| formula | symmetry | theory | result |
|---|---|---|---|
| CuSc2AlO5 | P3m1 | LDA+U | volume of the conventional unit cell 96.50 Å³; number of formula units Z 1; volume per atom 10.72 Å³ |
| Ba2CaWO6 | I4/m, No. 87 | vdW-DF2 | unit cell volume (20 atoms) 320.1 Å³ |